ScNi$_4$Sn (space group #216) was studied in r2SCAN, where its field gradient Vzz (Sc) equals 0.00 ×10²¹ V/m², its field gradient Vzz (Ni) equals -4.81 ×10²¹ V/m², its field gradient's asymmetry (Ni) equals 0.00, its quadrupole coupling size (Ni) equals 18.9 MHz, its highest NQR line (Ni) equals 9.43 MHz and its field gradient Vzz (Sn) equals 0.00 ×10²¹ V/m². melt-quenched amorphous Ge$_{29}$Si$_{13}$Sb$_{19}$Se$_{39}$ (at.%) was studied in r2SCAN+rVV10 (remark: a learned potential made the glass), where its density equals 4.610 g/cm³, its Young's modulus equals 30.559 GPa, its mean coordination equals 3.057, its mean bond length equals 2.502 Å and its formation energy equals -0.103 eV/atom. AuAgCl$_6$ (space group #148) was studied in HSE06, where its lowest optical phonon at the zone centre (negative if imaginary) equals 54.71 cm⁻¹. In$_5$Ga$_2$Sn$_4$ (space group #10) was studied in r2SCAN, where its energy of formation equals 0.13 eV per atom. The (010) surface of La$_6$Te$_3$SeS$_2$ (space group #12) (d$_{slab}$ = 12.9 Å) was studied in r2SCAN, where its surface energy equals 0.93 J/m². Within r2SCAN, BaHOI (space group P63mc) is found to have a mean electron mass of 0.37 electron masses. Within PBEsol, Li$_3$PSSe$_3$ (space group #8) is found to have a hole mass (harmonic mean over directions) of 0.968 m_e, a shear modulus (Hill average) of 9.19 GPa, a Young's modulus (Hill average) of 25.00 GPa, a Poisson's ratio (Hill average) of 0.361 and a longitudinal speed of sound in a polycrystal of 3.695 km/s. Am$_2$PN$_4$ (space group #62) was studied in r2SCAN, where its resistivity times mean free path along worst axis equals 79.6 ×10⁻¹⁶ Ω m² and its spin polarisation of current equals 100 %. CsRbIr$_2$Ta$_2$O$_{12}$ (space group #44) (temperature: 300) was studied in r2SCAN (remark: without scattering by spins), where its lattice thermal conductivity in its best direction at 300 K by the Boltzmann equation in r2SCAN equals 2.65 W/(m K), its mean lattice thermal conductivity with one isotope of each element at 300 K by the Boltzmann equation in r2SCAN equals 2.39 W/(m K), its lattice thermal conductivity along a at 300 K by the Boltzmann equation in r2SCAN equals 2.28 W/(m K), its lattice thermal conductivity along b at 300 K by the Boltzmann equation in r2SCAN equals 2.65 W/(m K) and its lattice thermal conductivity along c at 300 K by the Boltzmann equation in r2SCAN equals 2.23 W/(m K). Within r2SCAN, Sc$_4$AsS$_3$ (space group #139) is found to have a spread of the superconducting gap over the Fermi surface in r2SCAN, with any correction for spin-orbit coupling of 77 %, a London penetration depth without defects in r2SCAN, with any correction for spin-orbit coupling of 45 nm, a coherence length without defects of 373 nm, a product of λ and the phonons' mean square energy in r2SCAN, with any correction for spin-orbit coupling of 256 meV² and a logarithmic mean energy of the phonons that couple in r2SCAN, with any correction for spin-orbit coupling of 19.9 meV. Sr$_3$Au$_3$Al (space group #12) was studied in r2SCAN, where its states at the Fermi level equals 0.61 per eV per atom. Ni$_5$P$_2$ (space group #72) was studied in r2SCAN, where its colour CIELAB (L*) equals 79, its colour CIELAB (a*) equals -1, its colour CIELAB (b*) equals 9 and its colour CIELAB (C*) equals 9. Ba$_2$IrZnN (space group #123) (uniaxial strain ∥ [110]: -2%) was studied in HSE06, where its lowest optical phonon at the zone centre (negative if imaginary) equals 22.38 cm⁻¹. Ba$_2$Pt$_2$GaSn$_3$ (space group #8) was studied in r2SCAN, where its unscreened plasma energy of free electrons equals 3.66 eV, its least unscreened plasma energy over polarisations equals 2.88 eV, its lowest plasmon equals 11.49 eV, its sunlight absorbed by an opaque piece equals 49 %, its daylight through a 10 nm film equals 34 % and its width of hyperbolic range equals 0.00 eV. Within HSE06, interstitial N in BN (space group F-43m) is found to have a zero phonon line (electron capture at charge 0) of 2.46 eV, a relaxation energy (electron capture at charge 0) of 0.71 eV, a mean phonon energy (electron capture at charge 0) of 152 meV, a lower bound on the Huang Rhys factor (electron capture at charge 0) of 4.7, a classical barrier to nonradiative capture (electron capture at charge 0) of 1.08 eV and an emission peak if radiative (electron capture at charge 0) of 1.75 eV. Zr2Cu2Sn (space group Cmmm) was studied in r2SCAN, where its electrons per atom (filled shells, Zr 4d) equals 3.2, its band centre from the Fermi level (filled shells, Zr 4d) equals -2.04 eV, its electrons per atom (filled shells, Cu 3d) equals 9.6, its band centre from the Fermi level (filled shells, Cu 3d) equals -3.52 eV, its electrons per atom (filled shells, Sn 5s) equals 1.4 and its band centre from the Fermi level (filled shells, Sn 5s) equals -8.02 eV. Within HSE06, K2PtSb2 (space group Cmcm) is found to have a lowest optical phonon at the zone centre (negative if imaginary) of 12.23 cm⁻¹. LiSnS$_2$ (space group #166) was studied in r2SCAN, where its volume equals 19.4 Å³ per atom. Within r2SCAN, Sr2ZnTiS5 (space group Cmc21) is found to have a mean electron mass of 0.93 electron masses. Within r2SCAN, Sc$_4$NiPd (space group #216) is found to have a states at the Fermi level per eV per atom of its element (Sc 3d) of 1.41, a states at the Fermi level per eV per atom of its element (Ni 3d) of 0.34 and a states at the Fermi level per eV per atom of its element (Pd 4d) of 0.093. The (101) surface of Sc$_2$ON (space group #141) was studied in r2SCAN, where its work function equals 2.39 eV. CdMg3ZnS2Te3 (space group Cm) (-2.4% biaxial strain in the (001) plane) was studied in PBEsol+D3, where its energy relative to the unstrained cell equals 5.417 meV/atom and its mean in-plane stress, positive in tension equals -1.330 GPa. Within r2SCAN, CsKPuF$_6$ (space group #163) is found to have a volume of 24.4 Å³ per atom. Within r2SCAN, Li2V2SeTe3 (space group P3m1) (at 4 GPa) is found to have a volume of 19.3 Å³ per atom.